Simulation summary

We ran r2SCAN on La2S6O21 [P-1, #2] and found that its hydrostatic pressure coefficient of the energy gap is 154 meV/GPa, its computed ∂Eg/∂(ln V) is -5.43 eV, its computed derivative of the smallest direct gap with respect to ln V is -5.43 eV and its bulk modulus (K) is 35.3 GPa.

We ran r2SCAN on Ag3(SeO4)F [P-43m] and found that its rms atomic displacement of silver per Cartesian direction at 298 K is 0.224 angstrom, its rms atomic displacement of selenium per Cartesian direction at 298 K is 0.173 angstrom, its rms atomic displacement of oxygen per Cartesian direction at 298 K is 0.219 angstrom and its rms atomic displacement of fluorine per Cartesian direction at 298 K is 0.210 angstrom.

We ran r2SCAN on LiSr2AtO6 [C2/m, #12] and found that its EFG tensor eigenvalue Vzz for Li is 0.02 ×10²¹ V/m², its Li-site field-gradient asymmetry parameter is 0.59, its absolute value of the nuclear quadrupole coupling constant of lithium is 0.019 MHz, its Li NQR frequency ν_NQR (highest line) is 0.010 MHz, its EFG tensor eigenvalue Vzz for Sr is -3.63 ×10²¹ V/m² and its Sr-site field-gradient asymmetry parameter is 0.53.

We ran r2SCAN on CaNi5Sn [Pnma] and found that its DOS(EF) (with SOC) is 0.82 per eV per atom.

When Fd-3m C(111) on Pnma MgB4(100) is calculated with r2SCAN+rVV10, the minimum atom–atom distance between film and substrate is 1.66 angstrom.

We ran r2SCAN+rVV10 on Sr3Ca2YTe6 [C2/m, #12] and found that its shear modulus G is 26.8 GPa, its elastic modulus (E) is 66.5 GPa, its Poisson's ratio σ is 0.24, its theoretical density is 4.94 g/cm^3, its bulk modulus (K) is 43.0 GPa and its universal anisotropy index A^U is 1.2.

We ran r2SCAN on Sr6Cu2N [P21/c] and found that its atomic volume is 33.7 Å³/atom.

When Ca4LaZn5 [P4/mmm, #123] is calculated with r2SCAN, the n(La 5d) per atom summed over filled states is 2.9, the mean energy of the filled lanthanum 5d states measured from the Fermi level is -1.54 eV, the n(La 4f) per atom summed over filled states is 0.2, the mean energy of the filled lanthanum 4f states measured from the Fermi level is -0.87 eV, the n(Zn 3d) per atom summed over filled states is 10 and the mean energy of the filled zinc 3d states measured from the Fermi level is -7.17 eV.

We ran r2SCAN+rVV10 on CoZr6Br15 [Im-3m] and found that its VB1–VB2 splitting is 0.00 eV.

We ran r2SCAN with HSE06's shift on a-Si0.69P0.16B0.15O2.005 (remark: a learned potential made the glass) and found that its computed Tauc gap energy ET is 7.94 eV and its refractive index (633 nm) is 1.466.

When Li5NbO5(010) [C2/m, #12] (outermost layer Li5NbO5, subsurface Li5NbO5, from the bulk band edges) is calculated with r2SCAN, the surface electron affinity is 2.17 eV.

When barium vanadium sulfide (BaVS3) [Cc, #9] (at 600 K) is calculated with r2SCAN, the frequency at 50% cumulative lattice thermal conductivity is 40 cm-1 and the frequency at 90% cumulative lattice thermal conductivity is 270 cm-1.

We ran HSE06 + SOC on conduction-band electrons in Rb2AgAsS4 [P-1, #2] and found that its 600 K Seebeck coefficient when doped to 1e+18 carriers per cubic centimeter is -548 μV/K, its 600 K Seebeck coefficient when doped to 1e+19 carriers per cubic centimeter is -353 μV/K, its 600 K Seebeck coefficient when doped to 1e+20 carriers per cubic centimeter is -184 μV/K and its 600 K Seebeck coefficient when doped to 1e+21 carriers per cubic centimeter is -75 μV/K.

We ran r2SCAN on ordered Ti2Ga0.5Al2.5 [P4/m, #83] and found that its stiffness coefficient c16 is 1.8 GPa.

When Sc2TeSe2 [Immm, #71] is calculated with HSE06 + SOC, the undoped electrical conductivity over relaxation time along the a axis at 600 K is 8.4e-05 ×10¹⁸ per Ω m s, the undoped electrical conductivity over relaxation time along the a axis at 900 K is 0.0068 ×10¹⁸ per Ω m s, the σb/τ (undoped, 600 K) is 4.6e-05 ×10¹⁸ per Ω m s, the σb/τ (undoped, 900 K) is 0.0039 ×10¹⁸ per Ω m s, the relaxation-time-normalized electrical conductivity of the undoped crystal parallel to the c axis at 600 K is 5e-05 ×10¹⁸ per Ω m s and the relaxation-time-normalized electrical conductivity of the undoped crystal parallel to the c axis at 900 K is 0.0044 ×10¹⁸ per Ω m s.

We ran PBEsol on sodium tetrathiotantalate (Na3TaS4) [P-43m, #215] (remark: without LO-TO splitting) and found that its highest-frequency Γ mode without LO–TO splitting is 428 cm-1.